cubic Ba2CeTcO6 in Fm-3m | r2SCAN shifted to the HSE06 gap | direct absorption at 589 nm: 0.00 per μm | efficiency of an ideal solar cell 0.5 μm thick by direct absorption: 7.9 %
(11-20) rhombohedral ordered ScTe0.5Se0.5 surface in R-3m, 13.8 Å film | PBEsol | density of states within about 0.2 eV of the Fermi level: 0.658 states/eV per atom
monoclinic C11H14N2O4S in P2_1 | r2SCAN+rVV10 | field gradient Vzz (S): 4.71 ×10²¹ V/m² | field gradient's asymmetry (S): 0.54 | quadrupole coupling size (S): 7.91 MHz | highest NQR line (S): 4.14 MHz
monoclinic CuNbO3 in C2/m, Cl_{O} defect, site 4i at 0.32 0 0.98 | HSE06 (remark: further charges may be stable) | transition level above valence band (+1/0): 1.54 eV | transition level below conduction band (+1/0): 0.67 eV
rhombohedral Ca3CrTa3N8 in R-3m | r2SCAN | nearest neighbours (Ta–N): 2.09 Å | nearest neighbours (Cr–N): 2.12 Å | nearest neighbours (Ca–N): 2.40 Å
Cu6NbO8 in I422 | r2SCAN | net magnetic moment: 0.00 μB/atom
Ga2SeS in Cm | r2SCAN+D3(BJ) | lattice constant a: 19.04 Å | lattice constant b: 3.668 Å | lattice constant c: 8.210 Å | density: 4.501 g/cm³ | mean distance to the nearest neighbour: 2.369 Å | β of the conventional cell: 104.8 °
trigonal ordered LiNbSe0.5S1.5 in P3m1 | HSE06 | calculated least direct gap: 1.54 eV | calculated band gap with spin-orbit coupling: 1.08 eV